Computed values

r²SCAN+rVV10 run on Tl2UPuS4 [P2/m] finished: E_above_hull = 32 meV atom⁻¹, cohesive energy of the solid = 4.77 eV per atom, DOS(EF) = 0.32 per eV per atom, unrenormalised electronic heat capacity coefficient = 6.16 mJ/(mol K²), crystal density = 7.85 g/cc, heat of formation with spin-orbit effects included = -1.370 eV per atom
r2SCAN meta-GGA run on Ir2Zn3Sn2 [P63/mmc] finished: E_above_hull = 7 meV atom⁻¹, cohesive energy of the solid = 3.88 eV per atom, DOS(EF) = 0.41 per eV per atom, unrenormalised electronic heat capacity coefficient = 6.79 mJ/(mol K²), crystal density = 10.99 g/cc, heat of formation with spin-orbit effects included = -0.270 eV per atom
r2SCAN meta-GGA run on IrSi2 [Fm-3m] finished: E_above_hull = 58 meV atom⁻¹, cohesive energy of the solid = 6.02 eV per atom, DOS(EF) = 0.31 per eV per atom, unrenormalised electronic heat capacity coefficient = 2.16 mJ/(mol K²), crystal density = 9.02 g/cc, heat of formation with spin-orbit effects included = -0.532 eV per atom
r2SCAN meta-GGA run on YRhIrGe2 [I-4m2] finished: E_above_hull = 3 meV atom⁻¹, cohesive energy of the solid = 5.79 eV per atom, DOS(EF) = 0.39 per eV per atom, unrenormalised electronic heat capacity coefficient = 4.60 mJ/(mol K²), crystal density = 10.07 g/cc, heat of formation with spin-orbit effects included = -0.891 eV per atom
r2SCAN meta-GGA run on HfNbB4 [P6/mmm] finished: E_above_hull = 0.0 meV atom⁻¹, cohesive energy of the solid = 7.17 eV per atom, DOS(EF) = 0.22 per eV per atom, unrenormalised electronic heat capacity coefficient = 3.12 mJ/(mol K²), crystal density = 9.13 g/cc, heat of formation with spin-orbit effects included = -0.913 eV per atom
r2SCAN meta-GGA run on Sc4GaSiN2 [P-6m2] finished: E_above_hull = 137 meV atom⁻¹, cohesive energy of the solid = 5.50 eV per atom, DOS(EF) = 0.41 per eV per atom, unrenormalised electronic heat capacity coefficient = 7.68 mJ/(mol K²), crystal density = 4.13 g/cc
r2SCAN meta-GGA run on ScZrN [P-6m2] finished: E_above_hull = 86 meV atom⁻¹, cohesive energy of the solid = 6.21 eV per atom, DOS(EF) = 0.31 per eV per atom, unrenormalised electronic heat capacity coefficient = 2.16 mJ/(mol K²), crystal density = 5.22 g/cc
r2SCAN meta-GGA run on Y4AgSe2S [P2/m] finished: E_above_hull = 52 meV atom⁻¹, cohesive energy of the solid = 5.03 eV per atom, DOS(EF) = 0.60 per eV per atom, unrenormalised electronic heat capacity coefficient = 11.36 mJ/(mol K²), crystal density = 5.68 g/cc
r2SCAN meta-GGA run on MgAg7In4 [P-1] finished: E_above_hull = 67 meV atom⁻¹, cohesive energy of the solid = 2.64 eV per atom, DOS(EF) = 0.23 per eV per atom, unrenormalised electronic heat capacity coefficient = 6.6 mJ/(mol K²), crystal density = 8.54 g/cc
r2SCAN meta-GGA run on SrMg2Zn4 [I4/mmm] finished: E_above_hull = 4 meV atom⁻¹, cohesive energy of the solid = 1.78 eV per atom, DOS(EF) = 0.23 per eV per atom, unrenormalised electronic heat capacity coefficient = 3.78 mJ/(mol K²), crystal density = 4.75 g/cc
r2SCAN meta-GGA run on LaMnFeP2 [I-4m2] finished: E_above_hull = 88 meV atom⁻¹, cohesive energy of the solid = 4.68 eV per atom, DOS(EF) = 0.38 per eV per atom, unrenormalised electronic heat capacity coefficient = 4.55 mJ/(mol K²), crystal density = 5.93 g/cc
r2SCAN meta-GGA run on La2Mg4NiAg [Amm2] finished: E_above_hull = 9 meV atom⁻¹, cohesive energy of the solid = 2.99 eV per atom, DOS(EF) = 0.49 per eV per atom, unrenormalised electronic heat capacity coefficient = 9.12 mJ/(mol K²), crystal density = 4.70 g/cc
r2SCAN meta-GGA run on ZrMnNiSi2 [I-4m2] finished: E_above_hull = 74 meV atom⁻¹, cohesive energy of the solid = 5.24 eV per atom, DOS(EF) = 0.55 per eV per atom, unrenormalised electronic heat capacity coefficient = 6.50 mJ/(mol K²), crystal density = 6.08 g/cc
r2SCAN meta-GGA run on LiRh2Ga [Fm-3m] finished: E_above_hull = 9 meV atom⁻¹, cohesive energy of the solid = 4.38 eV per atom, DOS(EF) = 0.52 per eV per atom, unrenormalised electronic heat capacity coefficient = 4.88 mJ/(mol K²), crystal density = 9.18 g/cc
r2SCAN meta-GGA run on AgPd3Se6 [R3] finished: E_above_hull = 96 meV atom⁻¹, cohesive energy of the solid = 3.24 eV per atom, DOS(EF) = 0.46 per eV per atom, unrenormalised electronic heat capacity coefficient = 10.8 mJ/(mol K²), crystal density = 7.11 g/cc
r2SCAN meta-GGA run on NiInGe [F-43m] finished: E_above_hull = 54 meV atom⁻¹, cohesive energy of the solid = 3.78 eV per atom, DOS(EF) = 0.35 per eV per atom, unrenormalised electronic heat capacity coefficient = 2.46 mJ/(mol K²), crystal density = 7.84 g/cc
r2SCAN meta-GGA run on Sr2Pt3Ga4Sn [P-4m2] finished: E_above_hull = 38 meV atom⁻¹, cohesive energy of the solid = 4.33 eV per atom, DOS(EF) = 0.46 per eV per atom, unrenormalised electronic heat capacity coefficient = 10.9 mJ/(mol K²), crystal density = 9.30 g/cc, heat of formation with spin-orbit effects included = -0.786 eV per atom
r2SCAN meta-GGA run on MgPt2Cu [I4/mmm] finished: E_above_hull = 22 meV atom⁻¹, cohesive energy of the solid = 4.80 eV per atom, DOS(EF) = 0.34 per eV per atom, unrenormalised electronic heat capacity coefficient = 3.16 mJ/(mol K²), crystal density = 13.76 g/cc, heat of formation with spin-orbit effects included = -0.525 eV per atom
r2SCAN meta-GGA run on YPd12Sn3 [P4/mmm] finished: E_above_hull = 2 meV atom⁻¹, cohesive energy of the solid = 4.54 eV per atom, DOS(EF) = 0.13 per eV per atom, unrenormalised electronic heat capacity coefficient = 5.0 mJ/(mol K²), crystal density = 10.96 g/cc, heat of formation with spin-orbit effects included = -0.588 eV per atom
r2SCAN meta-GGA run on Y2MgGa3 [Fmmm] finished: E_above_hull = 83 meV atom⁻¹, cohesive energy of the solid = 3.67 eV per atom, DOS(EF) = 0.43 per eV per atom, unrenormalised electronic heat capacity coefficient = 6.06 mJ/(mol K²), crystal density = 5.37 g/cc
r2SCAN meta-GGA run on Cr4Ga2CN [P-3m1] finished: E_above_hull = 23 meV atom⁻¹, cohesive energy of the solid = 4.28 eV per atom, DOS(EF) = 0.48 per eV per atom, unrenormalised electronic heat capacity coefficient = 9.12 mJ/(mol K²), crystal density = 6.66 g/cc
r2SCAN meta-GGA run on Fe4Pt [I4/m] finished: E_above_hull = 5 meV atom⁻¹, cohesive energy of the solid = 5.04 eV per atom, DOS(EF) = 0.53 per eV per atom, unrenormalised electronic heat capacity coefficient = 6.25 mJ/(mol K²), crystal density = 11.01 g/cc, heat of formation with spin-orbit effects included = -0.171 eV per atom
r2SCAN meta-GGA run on La3In2Ge [P-3m1] finished: E_above_hull = 107 meV atom⁻¹, cohesive energy of the solid = 4.09 eV per atom, DOS(EF) = 0.46 per eV per atom, unrenormalised electronic heat capacity coefficient = 6.48 mJ/(mol K²), crystal density = 6.81 g/cc
r2SCAN meta-GGA run on La2PdGa3 [Fmmm] finished: E_above_hull = 38 meV atom⁻¹, cohesive energy of the solid = 4.23 eV per atom, DOS(EF) = 0.69 per eV per atom, unrenormalised electronic heat capacity coefficient = 9.72 mJ/(mol K²), crystal density = 6.99 g/cc